[r²SCAN+rVV10] MoVPt2S8 (P2), on the lattice of MoVPt2Se8: largest single-site spin moment (m_max) = 1.416 μ_B